Calculated properties

When monoclinic Ag5Li5MgSb4 in Pm, monoclinic is calculated with r²SCAN, the cell volume (15 atoms) is 295.9 Å³ and the volume per atom is 19.73 Å³.
We ran PET-OMat-S (machine-learned potential) on rhombohedral BeCd3Hg3S7 in R3m, rhombohedral and found that its cell volume (hexagonal axes, 42 atoms) is 1041 Å³.
We ran GGA-PBEsol on SnGe2SiO8 in Cmmm and found that its cell volume (24 atoms) is 231.9 Å³.
When orthorhombic Hf3Ni4Si4 in Immm, orthorhombic is calculated with r²SCAN, the cell volume (Z = 2) is 304.5 Å³ and the volume per atom is 13.84 Å³.
When Li4B2O5 in C2/c is calculated with r2SCAN+rVV10, the cell volume (44 atoms) is 382.4 Å³.
When BaZrInSi2 in Cmmm is calculated with PET-OMat-S (machine-learned potential), the cell volume (Z = 4) is 495.4 Å³ and the volume per atom is 24.77 Å³.
We ran r2SCAN+U on monoclinic Al2O5Ti3 in C2/m, monoclinic and found that its cell volume is 214.4 Å³ and its number of formula units Z is 2.
We ran HSE on Heusler GaRu2Ti and found that its cell volume (16 atoms) is 220.6 Å³.
We ran HSE on rhombohedral N3O6TlZn in R3, rhombohedral and found that its cell volume (hexagonal axes) is 431.8 Å³ and its number of atoms in the cell is 33.
We ran r²SCAN on monoclinic As5La in P21/m, monoclinic and found that its cell volume is 600.0 Å³ and its number of formula units Z is 4.
We ran r2SCAN+rVV10 on Rb2K4Zn2O5 in P42/mnm and found that its cell volume is 522.1 Å³ and its number of formula units Z is 2.
When cubic B6Zr in Pm-3m, cubic is calculated with r²SCAN, the cell volume (7 atoms) is 67.06 Å³ and the volume per atom is 9.580 Å³.